{"formula": "stannite ZnCu2SiTe4", "xc": "TASK", "calculated energy difference ΔEg between the smallest direct and fundamental band gaps in TASK [eV]": 0.15}